DFT results

Within HSE06, a carbon interstitial (C<sub>i</sub>) in amorphous AlN (atomic ratio Al:N = 50:50) (averaged over sites) (remark: this method failed its lab check in oxides; a learned potential made the glass) is found to have a transition level above valence band (-1/-2) of 2.57 eV, a transition level below conduction band (-1/-2) of 0.95 eV, a transition level above valence band (+2/0) of 1.87 eV, a transition level below conduction band (+2/0) of 1.64 eV, a transition level above valence band (0/-2) of 2.48 eV and a transition level below conduction band (0/-2) of 1.03 eV. Within r²SCAN+rVV10 with HSE06 band edges, Te vacancy in monoclinic GaTe (space group C2/m) (site 4i at 0.34 0 0.32) is found to have a transition level above valence band (0/-1) of 0.77 eV, a transition level below conduction band (0/-1) of 0.91 eV, a transition level above valence band (-1/-2) of 1.03 eV and a transition level below conduction band (-1/-2) of 0.65 eV. Within r2SCAN, N on B's site in h-BN (space group P63/mmc) is found to have a transition level above valence band (+1/0) of 1.45 eV. A selenium-site vacancy (VSe) in CuSrSeF (space group #129) was studied in r²SCAN with HSE06 band edges (remark: further charges may be stable), where its transition level above valence band (+2/0) equals 0.41 eV, its transition level below conduction band (+2/0) equals 2.08 eV, its transition level above valence band (0/-1) equals 2.39 eV and its transition level below conduction band (0/-1) equals 0.10 eV. A silicon-site vacancy (VSi) in MgCu<sub>2</sub>SiSe<sub>2</sub>S<sub>2</sub> (space group #42) was studied in HSE06, where its transition level above valence band (-1/-2) equals 1.18 eV, its transition level below conduction band (-1/-2) equals 1.23 eV, its transition level above valence band (-2/-3) equals 1.40 eV, its transition level below conduction band (-2/-3) equals 1.01 eV, its transition level above valence band (-3/-4) equals 2.37 eV and its transition level below conduction band (-3/-4) equals 0.04 eV. Within r²SCAN with HSE06 band edges, a fluorine-on-oxygen substitution (FO) in AuAsO<sub>4</sub> (space group #15) (at (0.02, 0.23, 0.07), Wyckoff 8f) is found to have a transition level above valence band (+1/0) of 1.92 eV, a transition level below conduction band (+1/0) of 1.80 eV, a transition level above valence band (0/-1) of 2.76 eV and a transition level below conduction band (0/-1) of 0.96 eV. Within r²SCAN with HSE06 band edges, interstitial Sc in ZnSc2S4 (space group Fd-3m) (remark: further charges may be stable) is found to have a transition level above valence band (+3/+2) of 1.13 eV, a transition level below conduction band (+3/+2) of 0.44 eV, a transition level above valence band (+2/+1) of 1.32 eV and a transition level below conduction band (+2/+1) of 0.25 eV. Within HSE06, an arsenic-on-silicon substitution neighboring an arsenic-on-silicon substitution (AsSi–AsSi) in 4H-silicon carbide (remark: a level of As_Si–As_Si(0) may be missing) is found to have a transition level above valence band (+2/0) of 3.00 eV and a transition level below conduction band (+2/0) of 0.14 eV. A neodymium-on-mercury substitution (NdHg) in GaHg<sub>2</sub>AgS<sub>4</sub> (space group #121) was studied in r²SCAN with HSE06 band edges (remark: 4f levels left out), where its transition level above valence band (+1/0) equals 1.18 eV and its transition level below conduction band (+1/0) equals 0.01 eV. A carbon-on-gallium substitution neighboring a nitrogen-site vacancy (CGa–VN) in α-gallium nitride was studied in r2SCAN (remark: C_Ga–v_N can rearrange into a lower defect; at or just beyond a band edge in HSE06), where its transition level above valence band (0/-1) equals 2.52 eV. Within r²SCAN+rVV10 with HSE06 band edges, an aluminum-on-germanium substitution (AlGe) in ordered HgGe<sub>0.5</sub>Si<sub>0.5</sub>As<sub>2</sub> (space group #82) is found to have a transition level above valence band (0/-1) of 0.04 eV and a transition level below conduction band (0/-1) of 0.05 eV. I vacancy in RbI3 (space group Pnma) (site 4c at 0.34 0.25 0.35) was studied in r²SCAN+rVV10 with HSE06 band edges (remark: From another starting structure this defect rearranged the whole cell, so a lower form exists, its energies are upper limits, and its levels may be wrong), where its transition level above valence band (+1/0) equals 0.98 eV, its transition level below conduction band (+1/0) equals 1.60 eV, its transition level above valence band (0/-1) equals 1.28 eV and its transition level below conduction band (0/-1) equals 1.30 eV. A germanium-on-antimony substitution (GeSb) in barium hexafluoroantimonate (BaSb<sub>2</sub>F<sub>12</sub>) (space group #2) was studied in r²SCAN+rVV10 with HSE06 band edges (remark: further charges may be stable), where its transition level above valence band (0/-1) equals 3.99 eV and its transition level below conduction band (0/-1) equals 3.39 eV. Within r²SCAN with HSE06 band edges, a fluorine-on-sulfur substitution (F<sub>S</sub>) in VCu<sub>2</sub>RbS<sub>4</sub> (space group #40) (at (0.25, 0.3, 0.51) on the 4b Wyckoff position) (remark: further charges may be stable) is found to have a transition level above valence band (+1/0) of 0.97 eV and a transition level below conduction band (+1/0) of 1.18 eV. Within HSE06, a hydrogen interstitial (H<sub>i</sub>) in molybdenum ditelluride (MoTe<sub>2</sub>) (space group #187) is found to have a transition level above valence band (+1/0) of 0.89 eV and a transition level below conduction band (+1/0) of 0.38 eV. Ni on Li's site in LiTaO3 (space group Pnma) was studied in HSE06, where its transition level above valence band (+3/+2) equals 0.49 eV, its transition level below conduction band (+3/+2) equals 3.75 eV, its transition level above valence band (+2/+1) equals 1.05 eV, its transition level below conduction band (+2/+1) equals 3.19 eV, its transition level above valence band (+1/0) equals 4.22 eV and its transition level below conduction band (+1/0) equals 0.02 eV.